When ScZrCu2 (Fm-3m, #225) is calculated with r2SCAN meta-GGA, the magnetic moment is 0.00 μB per formula unit.
We ran rev-vdW-DF2 on Ge3As2Te6 (C2/m, #12) and found that its magnetic moment is 0.00 μB/formula unit.
We ran r2SCAN meta-GGA on Ca2Mn2O5 (Pbam) and found that its magnetic moment is 0.00 μB/formula unit.
When G-phase V6Ni16Si7 is calculated with r2SCAN meta-GGA, the magnetic moment per formula unit is 3.50 μB.
We ran GGA-PBE on BaMn6Ni3P5 (P63/mmc, #194) (remark: another spin order may be lower) and found that its net moment per formula unit is 5.56 μB.
When bismuth triiodide (Pnma, #62) is calculated with r2SCAN+D4, the magnetic moment per formula unit is 0.00 μB.
We ran r2SCAN+rVV10 on TaSeF3 (Cmc21, #36) and found that its total magnetic moment is 0.00 μB per formula unit.
We ran r2SCAN meta-GGA on ZrNbTlC (P-6m2, #187) and found that its net moment is 0.00 μB per formula unit.
We ran vdW-DF2 on RhCo (R-3m) (remark: another spin order may be lower) and found that its net magnetic moment per formula unit is 2.26 μB.
We ran r2SCAN+rVV10 on GaAlTeO6 (P42nm, #102) and found that its magnetic moment is 0.00 μB/formula unit.
We ran r2SCAN meta-GGA on NiFe2Co (P-6m2, #187) (remark: another spin order may be lower) and found that its net moment is 8.25 μB/formula unit.
When MnRuSn (F-43m, #216) is calculated with r2SCAN meta-GGA, the net moment per formula unit is 0.00 μB.
When Ti4CrN4 (I4/m) is calculated with rVV10 (remark: another spin order may be lower), the total spin moment is 0.71 μB/formula unit.
We ran r2SCAN meta-GGA on Gd5Au2Sb (I4/mcm) and found that its magnetic moment is 40.29 μB/formula unit.
We ran r2SCAN meta-GGA on Na2SiSe3 (Cmc21) and found that its net magnetic moment is 0.00 μB per formula unit.
When triiron nitride (P6322, #182) is calculated with mBEEF, the net moment is 6.82 μB/formula unit.